AgScW2O8 (silver scandium tungsten oxide) [#12] by hybrid DFT (HSE06) => magnetic moment 0.00 μB/formula unit
Fe2Rh4GaAl [P4/mmm] by DFT (r2SCAN) => magnetic moment 8.92 μB/formula unit
La3TiO6 (lanthanum titanium oxide) [#189] by DFT (PBEsol) (remark: another spin order may be lower) => magnetic moment 0.68 μB/formula unit
LiMn2O6Te [#34] by DFT (r2SCAN) => magnetic moment 0.00 μB/formula unit